We ran r2SCAN with HSE06 band edges on C at the O position in W₂O₁₁P₂ (Pnma) (Wyckoff 4c, x = 0.33, y = 0.25, z = 0.52, in the chemical potential limit that most favors the defect) (remark: further charges may be stable) and found that its formation energy in the +2 charge state with the Fermi level at the valence band maximum is -0.36 eV, its formation energy in the +1 charge state with the Fermi level at the valence band maximum is 2.18 eV, its formation energy in the 0 charge state with the Fermi level at the valence band maximum is 5.26 eV and its formation energy in the -1 charge state with the Fermi level at the valence band maximum is 9.34 eV.